First-principles data

Ag2C6Se5Sr4 (P-1, no. 2); r²SCAN+rVV10; total spin moment per formula unit: 0.00 μB
FeGaNi2 (P4/mmm, no. 123); PBEsol+SOC; total spin moment per formula unit: 3.04 μB
AsF6O2Pt (Cmmm, no. 65); r²SCAN+D3(BJ) (remark: another spin order may be lower); total spin moment per formula unit: 1.0 μB
sylvanite (AgAuTe4); vdW-DF3-opt2; total spin moment per formula unit: 0.00 μB